- GdRh3B2 (P6/mmm), (11-21) surface: RPA, on RPBE's structures H adsorption energy (RPA) -0.75 eV